Simulation summary

Task: estimate the r²SCAN shifted to the HSE06 gap result for NdCs3Sb2O6 (P-3m1).
Answer: n∞ 1.88, ion-clamped dielectric constant 3.54, optical constant n at 589 nm 1.94, zero-frequency electronic birefringence Δn(0) 0.068, Δn at 589 nm 0.083 and Abbe number 22